DFT results

crystal	space group	case	theory	remark	result
CrIrTi2	#123	-	r2SCAN	-	product of resistivity and electron mean free path along the least favourable axis 19.0 ×10⁻¹⁶ Ω m²; spin polarization of the current -38 %
TlPaCl5	C2/c	-	r2SCAN+rVV10	-	Cl 3p orbital occupancy per atom 5.3; DOS-weighted average of E − E_VBM over occupied Cl 3p states -4.01 eV
O3PdSr	#15	-	HSE06	-	calculated bandgap 1.95 eV
CuInSr	#12	-	r2SCAN	-	principal component of the electric field gradient at the strontium site -2.47 ×10²¹ V/m²; electric field gradient asymmetry η at the strontium nucleus 0.38; Sr quadrupolar coupling constant CQ (absolute value) 18.2 MHz; highest ν_NQR(Sr) 3.00 MHz; principal component of the electric field gradient at the copper site 6.04 ×10²¹ V/m²; electric field gradient asymmetry η at the copper nucleus 0.55
Ni4PdZn5	#123	-	HISS	-	calculated bandgap 0.00 eV
CoNi5	P-6m2	-	r2SCAN	-	plasma energy ħω_p 6.94 eV; vF,rms 4.04 ×10⁵ m/s; ρλ 5.40 ×10⁻¹⁶ Ω m²; ωp,min 6.18 eV; largest principal value of ωp 7.29 eV; resistivity × MFP along the best axis 4.51 ×10⁻¹⁶ Ω m²
B1 lead telluride	-	La dopant on a Pb site (La_Pb), optimal growth conditions for forming the defect	r2SCAN+rVV10 with HSE06 band edges	further charges may be stable	E_form at the VBM (q = +1) -0.63 eV; E_form at the VBM (q = 0) 0.52 eV
Ge7C	Amm2	-	HSE06	-	minimum optical phonon frequency ω_min at the Γ point (imaginary modes negative) 58.35 cm^-1